Calculated properties

[r2SCAN+D4] monoclinic Hg3BrF5 in Cm: net magnetic moment = 0.00 μB/atom
[r2SCAN+D4] B3O3F3 in R3: net magnetic moment = 0.00 μB/atom
[DFT (r2SCAN)] monoclinic ordered Cs0.5Rb0.5S4 in C2: net magnetic moment = 0.00 μB/atom
[DFT (PBE)] orthorhombic Ta2ScB2O in Cmmm: net magnetic moment = 0.00 μB/atom
[r2SCAN+rVV10] monoclinic Y2RbSbS5 in C2/m: net magnetic moment = 0.00 μB/atom
[DFT (r2SCAN)] NaLaW2O6 in Fm-3m: net magnetic moment = 0.00 μB/atom
[DFT (r2SCAN)] monoclinic Hf3Mg2SrN6 in C2/m: net magnetic moment = 0.00 μB/atom
[DFT (r2SCAN)] Li2CuCr2O8 in P-1: net magnetic moment = 0.00 μB/atom
[DFT (r2SCAN)] Li2ZnO2 in P-4m2: net magnetic moment = 0.00 μB/atom
[r2SCAN+rVV10] orthorhombic CuBa2O2At in Pmmn: net magnetic moment = 0.00 μB/atom
[DFT (r2SCAN)] monoclinic ScCu2TmS4 in P2/m (remark: 4f moments left out): net magnetic moment = 0.00 μB/atom
[r2SCAN+rVV10] LiSrAs in P-6m2: net magnetic moment = 0.00 μB/atom
[DFT (r2SCAN)] hexagonal ZnIrLa in P-62m: net magnetic moment = 0.00 μB/atom
[DFT (r2SCAN)] orthorhombic Ag2SO4 in Fddd: net magnetic moment = 0.00 μB/atom
[DFT (PBE)] cubic InYbLi2 in Fm-3m: net magnetic moment = 0.00 μB/atom
[DFT (r2SCAN)] Fe3B2 in Immm: net magnetic moment = 1.38 μB/atom